Computed values

crystal	symmetry	system	method	result
bismuth ruthenate pyrochlore	-	(111) face, outermost layer 3 O, subsurface O	r2SCAN	work function 5.68 eV
monoclinic terbium oxyhydroxide	P2_1/m, #11	-	r2SCAN	⟨q_Bader⟩(Tb) 2.19 e; ⟨q_Bader⟩(O) -1.37 e; ⟨q_Bader⟩(H) 0.55 e
Ca2Au5Si	I4mm	-	r2SCAN	⟨q_Bader⟩(Ca) 1.50 e; ⟨q_Bader⟩(Au) -0.87 e; ⟨q_Bader⟩(Si) 1.37 e
hexagonal AuGaO2	P6_3/mmc, #194	-	the RPA on the volume (on r²SCAN's orbitals)	RPA equilibrium volume 12.04 A^3/atom
trigonal PdZn2	P-3m1, #164	-	r2SCAN	density ρ 9.085 g/cm3; mean NN distance 2.619 Å; a-axis lattice constant 2.826 Å; c-axis lattice parameter 6.266 Å; mean distance d_avg of the 12 nearest atoms from the Pd site 2.722 Å
trigonal InNiY	P31m, #157	Hf_Y defect, 1 in every 9 substituted	rev-vdW-DF2	DOS within ~0.4 eV of E_F 0.692 states/eV per atom
rhombohedral O2SrTl2	R-3m, #166	two-dimensional (2D) nanosheet, 1 ML	HSE06+D3	conduction band minimum below the vacuum level 2.53 eV
hexagonal Sc5Sn3Zn	P6_3/mcm, #193	-	r2SCAN	unscreened Drude plasma energy 2.60 eV; minimum Drude plasma frequency over polarization directions 2.00 eV; lowest-energy plasmon 14.45 eV; percentage of solar radiation absorbed by an opaque slab 49 %; VLT (10 nm film) 28 %; hyperbolic window width 0.00 eV